Task: estimate the PET-MAD-S 1.6 (machine-learned potential) result for Ga₅Sb₃Te₃ (Pmm2).
Answer: cell volume V 336.0 Å³ and number of atoms in the cell 11

Q: What does DFT-HSE06 give for Sc6NiRu2Ir3 (C2/m)?
A: The cell volume V is 389.8 Å³, the number of formula units Z is 2 and the volume per atom is 16.24 Å³.

Task: estimate the DFT (LDA) result for CaCu5-type SrCu₅ (P6/mmm).
Answer: cell volume V 88.86 Å³ and number of atoms in the cell 6

Q: What does DFT-PBE give for L12 PdCu₃?
A: The cell volume V is 51.28 Å³, the number of formula units Z is 1 and the volume per atom is 12.82 Å³.

Task: estimate the DFT-PBE result for ScNi2Si2 (I4/mmm).
Answer: cell volume V (Z = 2) 140.1 Å³ and volume per atom 14.01 Å³

Task: estimate the PET-OMAD-S+D3(BJ) (machine-learned potential) result for Sr₂GeI₆ (R3̄m).
Answer: cell volume V (hexagonal axes, 27 atoms) 1012 Å³

Task: estimate the DFT-r2SCAN result for CdInF₅ (C2/c).
Answer: cell volume V (Z = 4) 439.9 Å³

Task: estimate the GFN1-xTB (tight binding) result for Nb2Mo3Se10 (Cm) (remark: doubtful: it relaxed to a cell whose proportions differ from the given one's by over 8%).
Answer: cell volume V 559.7 Å³ and number of formula units Z 2

Task: estimate the DFT-r2SCAN result for BaRh (Cmcm).
Answer: cell volume V 243.5 Å³ and number of atoms in the cell 8

Task: estimate the DFT-PBE result for NaAgLi₂S₂ (P4̄m2).
Answer: cell volume V 113.6 Å³, number of atoms in the cell 6 and volume per atom 18.94 Å³

Q: What does r²SCAN+rVV10 give for Na₂LiAcBr₆ (R3)?
A: The cell volume V (hexagonal axes) is 924.6 Å³, the number of formula units Z is 3 and the volume per atom is 30.82 Å³.

Task: estimate the DFT-r2SCAN result for Sr₂CaAg₆ (P6/mmm).
Answer: cell volume V (Z = 1) 230.9 Å³ and volume per atom 25.66 Å³

Task: estimate the DFT (LDA) result for 1T-TiS₂ (P3̄m1).
Answer: cell volume V (Z = 1) 51.79 Å³

Task: estimate the N12 result for ordered Mg₀.₅Hg₀.₅S (R3̄m).
Answer: cell volume V (hexagonal axes) 283.4 Å³ and number of atoms in the cell 12

Q: What does SevenNet-0+D3(BJ) (machine-learned potential) give for PNO₂F₆ (Cmmm)?
A: The cell volume V (Z = 2) is 249.8 Å³.

Q: What does r²SCAN+U+rVV10 give for orthorhombic CuGeO3 (Pmma)?
A: The cell volume V is 116.4 Å³ and the number of atoms in the cell is 10.

Q: What does DFT-PBEsol give for ZrIn26 (I4/mmm)?
A: The cell volume V (54 atoms) is 1346 Å³.

Q: What does r²SCAN+rVV10 give for BePtSe₃ (C2/m)?
A: The cell volume V (20 atoms) is 385.4 Å³ and the volume per atom is 19.27 Å³.

Q: What does GFN1-xTB (tight binding) give for InAl₄BAs₆ (P3m1)?
A: The cell volume V is 251.5 Å³, the number of atoms in the cell is 12 and the volume per atom is 20.96 Å³.

Task: estimate the DFT-PBEsol result for ordered Li₄OBr₁.₅Cl₀.₅ (Amm2).
Answer: cell volume V (28 atoms) 399.6 Å³ and volume per atom 14.27 Å³

Task: estimate the r²SCAN+rVV10 result for Tl4YAgTe4 (P21/m).
Answer: cell volume V (Z = 2) 664.6 Å³ and volume per atom 33.23 Å³

Q: What does DFT-PBE give for ScCo₅ (P6/mmm)?
A: The cell volume V (6 atoms) is 78.06 Å³.

Q: What does DFT-HSE06 give for BaCuZnIn (R3m)?
A: The cell volume V (hexagonal axes) is 323.4 Å³ and the number of atoms in the cell is 12.

Q: What does DFT-r2SCAN give for K₂PtTe₂ (Immm)?
A: The cell volume V (Z = 2) is 327.0 Å³ and the volume per atom is 32.70 Å³.